[r²SCAN] CoNi5Ir [I4mm]: cell volume V (14 atoms) = 158.0 Å³
[GGA-PBE] alpha-MoB: cell volume V = 166.4 Å³, number of formula units Z = 8
[r²SCAN] AcThTaO6 [Cmc21]: cell volume V (Z = 4) = 523.4 Å³, volume per atom = 14.54 Å³
[r²SCAN] BN [Pm-3n]: cell volume V (24 atoms) = 362.4 Å³
[PET-OMat-S (machine-learned potential)] TaNbSe5 [Cmcm]: cell volume V = 1136 Å³, number of atoms in the cell = 28
[r²SCAN] BaZnSbH [P3m1]: cell volume V (Z = 1) = 94.12 Å³
[r²SCAN+rVV10] C7H12O4 [C2]: cell volume V = 753.5 Å³, number of formula units Z = 4, volume per atom = 8.190 Å³
[GGA-PBEsol] Tl2CdSiTe4 [I-42m]: cell volume V (16 atoms) = 484.9 Å³, volume per atom = 30.30 Å³
[HSE] La2LuNi2 [Cmmm]: cell volume V = 246.9 Å³, number of formula units Z = 2
[r²SCAN] LaC6N9 [Cmcm]: cell volume V (64 atoms) = 967.7 Å³
[PET-MAD-S 1.6 (machine-learned potential)] ScTiPbN [P-3m1]: cell volume V = 129.9 Å³, number of formula units Z = 2
[MACE-MPA-0 (machine-learned potential)] CoNiMn2 [P-6m2]: cell volume V (Z = 2) = 85.54 Å³, volume per atom = 10.69 Å³